Task: estimate the HSE06 hybrid DFT result for monoclinic strontium yttrium hafnium oxide Sr₂YHfO₆ (space group No. 14).
Answer: computed gap of one spin 6.65 eV

Q: What does HSE06 hybrid DFT give for monoclinic barium chromium selenide BaCr₅Se₈ (space group No. 12)?
A: The computed gap of one spin is 1.65 eV.

Task: estimate the HSE06 hybrid DFT result for CuMnNpS4 (space group Imma).
Answer: computed gap of one spin 2.18 eV

Q: What does HSE06 hybrid DFT give for trigonal cesium strontium manganese bromide CsSrMn₂Br₈ (space group No. 147)?
A: The computed gap of one spin is 5.66 eV.

Task: estimate the HSE06 hybrid DFT result for cubic lanthanum zinc titanium oxide LaZn₃Ti₄O₁₂ (space group No. 204).
Answer: computed gap of one spin 4.12 eV

Q: What does HSE06 hybrid DFT give for rhombohedral cesium actinium uranium oxide Cs₂AcU₃O₁₂ (space group No. 166)?
A: The computed gap of one spin is 4.08 eV.

Task: estimate the HSE06 hybrid DFT result for trigonal potassium manganese technetium oxide KMnTc₂O₈ (space group No. 164).
Answer: computed gap of one spin 2.78 eV

Task: estimate the HSE06 hybrid DFT result for Sr2FeIrO6 (space group P21/c).
Answer: computed gap of one spin 4.00 eV

Task: estimate the HSE06 hybrid DFT result for tetragonal strontium iron tin oxide Sr₄FeSnO₈ (space group No. 123).
Answer: computed gap of one spin 2.49 eV

Q: What does HSE06 hybrid DFT give for Ag5Bi2O6 (space group P-31m)?
A: The computed gap of one spin is 1.59 eV.

Task: estimate the HSE06 hybrid DFT result for Cu2TaS4 (space group P-42m).
Answer: computed gap of one spin 2.95 eV

Q: What does HSE06 hybrid DFT give for Ac3PN5 (space group I4/mcm)?
A: The computed gap of one spin is 3.17 eV.

Q: What does HSE06 hybrid DFT give for Ag4CdCl8 (space group R-3)?
A: The computed gap of one spin is 3.18 eV.

Q: What does HSE06 hybrid DFT give for monoclinic strontium lanthanum manganese oxide Sr₄LaMn₅O₁₃ (space group No. 10)?
A: The computed gap of one spin is 3.83 eV.

Q: What does HSE06 hybrid DFT give for AgPbMn2Cl8 (space group P-1)?
A: The computed gap of one spin is 4.72 eV.

Task: estimate the HSE06 hybrid DFT result for Mn3ICl7 (space group Cm).
Answer: computed gap of one spin 1.92 eV

Task: estimate the HSE06 hybrid DFT result for rhombohedral InP₂S₆ (space group No. 146).
Answer: computed gap of one spin 3.20 eV

Task: estimate the HSE06 hybrid DFT result for tetragonal cesium potassium fluoride Cs₂KF₄ (space group No. 139).
Answer: computed gap of one spin 8.10 eV

Task: estimate the HSE06 hybrid DFT result for tetragonal silver copper manganese sulfide AgCu₂MnS₄ (space group No. 121).
Answer: computed gap of one spin 3.30 eV

Task: estimate the HSE06 hybrid DFT result for Ag2PdAuCl8 (space group P-1).
Answer: computed gap of one spin 1.33 eV

Q: What does HSE06 hybrid DFT give for Cs3NaSc2Cl9 (space group P-3m1)?
A: The computed gap of one spin is 5.80 eV.

Q: What does HSE06 hybrid DFT give for triclinic Ag₃TcI₂F₆ (space group No. 2)?
A: The computed gap of one spin is 3.09 eV.